DFT results

* Al<sub>3</sub>Mg<sub>2</sub>Pt<sub>4</sub> (space group Cmce), no spin: r2SCAN density 10.28 g/cm³, cohesive energy 5.06 eV/atom, states at Fermi level 0.317 per eV per atom
* P<sub>5</sub>Rb<sub>3</sub>S<sub>18</sub>Zr<sub>2</sub> (space group Cc): r2SCAN+rVV10 bulk over shear modulus 2.73, longitudinal sound speed 2.99 km/s, transverse sound speed 1.48 km/s, mean sound speed 1.66 km/s, Debye temperature 165 K, minimum lattice thermal conductivity 0.37 W/(m K)
* Cd<sub>3</sub>Sn (space group I4/mmm): r2SCAN+rVV10 density 8.31 g/cm³, cohesive energy 1.78 eV/atom, states at Fermi level 0.381 per eV per atom
* C<sub>14</sub>H<sub>14</sub>N<sub>4</sub>O<sub>4</sub>Zn (space group Cc): r2SCAN+rVV10 elastic constant (C46) 1.3 GPa
* Se<sub>2</sub>SrTe (space group Pmn2<sub>1</sub>): r2SCAN+rVV10 and r2SCAN largest longitudinal e 1.18 C/m², largest longitudinal d 19.5 pC/N, largest shear d 40.1 pC/N, size of hydrostatic d 21.5 pC/N, largest longitudinal g 88.0 mV m/N, largest thickness coupling k2 9.6 %
* AgAu<sub>2</sub>In (space group C2/m): BEEF-vdW density of states within about 0.2 eV of the Fermi level 0.337 states/eV per atom, mean Fermi velocity 11.33 10⁵ m/s, Drude plasma energy (mean over directions) 8.145 eV, resistivity times mean free path, ρλ (mean over directions) 9.239 10⁻¹⁶ Ω m²
* ordered KMg<sub>0.5</sub>Cd<sub>0.5</sub>P (space group P-4m2): vdW-DF-C09 energy of formation -0.61 eV/atom
* As<sub>2</sub>RaSi (space group I-42d): r2SCAN+rVV10 energy of formation -0.74 eV/atom